- orthorhombic La2CoCu [Amm2]: DFT (r2SCAN) convex hull distance ΔE_hull 97 meV atom⁻¹, atomization energy per atom 4.14 eV/atom, DOS(EF) 0.68 per eV per atom, γ_bare 6.44 mJ/(mol K²), D_calc 6.92 g cm⁻³
- CsNaAs3 [Fmmm]: r²SCAN+rVV10 convex hull distance ΔE_hull 67 meV atom⁻¹, atomization energy per atom 2.67 eV/atom, DOS(EF) 0.09 per eV per atom, γ_bare 1.10 mJ/(mol K²), D_calc 4.03 g cm⁻³